Computed values

platinum palladium nickel germanide (PtPdNi₂Ge₄) (Pm) was studied in DFT (PBEsol), where its cell volume (Z = 1) equals 117.3 Å³ and its volume per atom equals 14.67 Å³.